crystal, space group, method, spin part of the magnetisation [T], experiment
Ni2Zn, P2/m, r2SCAN+SOC, 0.22, -
La2Mn2O7, Fd-3m, r2SCAN+SOC, 0.51, -
CrSnGeO6, P42nm, r2SCAN+SOC, 0.25, -
CoNi12Sb3, P4/mmm, r2SCAN+SOC, 0.24, -
BaBe2MnF8, C2/m, r2SCAN+SOC, 0.35, -
CrTiSe3, P21/m, r2SCAN+SOC, 0.45, -
Ta2Fe, I4/mmm, r2SCAN+SOC, 0.19, -
NaAlCrF6, Imma, r2SCAN+SOC, 0.41, -
Ni6Pt5Cu, Immm, r2SCAN+SOC, 0.53, -
Fe5Pt, Cmmm, r2SCAN+SOC, 2.26, -
Ba3RhO5, P4/mbm, r2SCAN+SOC, 0.22, -
Ta3Fe2, P4/mmm, r2SCAN+SOC, 0.30, -
FeCo2, P-3m1, r2SCAN+SOC, 2.30, -
Fe3Co, P2/m, r2SCAN+SOC, 2.50, Fe3Co (phase not stated): saturation magnetisation 2.504 T (298 K)
ZnCrF6, R-3, r2SCAN+SOC, 0.24, -
NiPd5, P4/mmm, r2SCAN+SOC, 0.37, -